Calculated properties

Q: What does DD-RSH-CAM give for oxygen-site chlorine in C₂CaO₄ in Pmna, no. 53 (Wyck. 4h, x/a = 0, y/b = 0.47, z/c = 0.18)?
A: The E(+/0) - E_VBM is 4.84 eV, the E_CBM - E(+/0) is 3.65 eV, the E(0/−) - E_VBM is 7.80 eV and the E_CBM - E(0/−) is 0.68 eV.

Q: What does r2SCAN with HSE06 band edges give for oxygen-site nitrogen in aragonite CCaO₃ (Wyckoff position 8d at (0.09, 0.03, 0.82)) (remark: further charges may be stable)?
A: The E(0/−) - E_VBM is 2.76 eV and the E_CBM - E(0/−) is 3.45 eV.